r2SCAN+rVV10 run on NbNOF6 (P-1) finished: unit-cell volume = 237.8 Å³, number of atoms in the cell = 18
LDA+SOC run on BaRh2Sn (P63/mmc) finished: unit-cell volume = 190.6 Å³, number of formula units Z = 2
HSE06 run on ScIn3C3 (P63/mmc) finished: unit-cell volume = 214.4 Å³, number of formula units Z = 2
vdW-DF-C09 run on Cd2SnSiBi4 (I-4) finished: unit-cell volume = 574.0 Å³, number of atoms in the cell = 16
HSE06 run on Ba3InO5 (I4/mcm) finished: unit-cell volume = 654.9 Å³, number of formula units Z = 4
r2SCAN+rVV10 run on CoTaTe2 (P21/c) finished: unit-cell volume = 365.4 Å³, number of atoms in the cell = 16, volume per atom = 22.84 Å³
PET-OMat-S (machine-learned potential) run on Ni2In3 (P-3m1) finished: unit-cell volume = 90.91 Å³, number of formula units Z = 1, volume per atom = 18.18 Å³
CHGNet 0.3.0 (machine-learned potential) run on Ba2Fe2OSe2F2 (I4/mmm) finished: unit-cell volume = 361.3 Å³, number of atoms in the cell = 18
r2SCANh run on majindeite (Mg2Mo3O8) finished: unit-cell volume = 282.1 Å³, number of formula units Z = 2, volume per atom = 10.85 Å³
r2SCAN run on Sb3AlN3P (P3m1) (remark: doubtful: two programs disagree under PBEsol) finished: unit-cell volume (8 atoms) = 167.7 Å³
r2SCAN run on Rh5Zn2InB2 (P4/mbm) finished: unit-cell volume (Z = 2) = 262.2 Å³, volume per atom = 13.11 Å³
PET-OMAD-S (machine-learned potential) run on Mg6LuSc (P-6m2) finished: unit-cell volume (Z = 1) = 183.3 Å³
r2SCAN run on BOF (Pca21) finished: unit-cell volume (12 atoms) = 114.7 Å³
PBE+D3(BJ) run on Sn4Se5S3 (Cm) finished: unit-cell volume = 587.3 Å³, number of formula units Z = 2
SCAN run on CsCl-type CsBr (Pm-3m) finished: unit-cell volume (Z = 1) = 79.62 Å³, volume per atom = 39.81 Å³
LDA run on Sn2AsF (Pmn21) finished: unit-cell volume = 191.7 Å³, number of formula units Z = 2, volume per atom = 23.96 Å³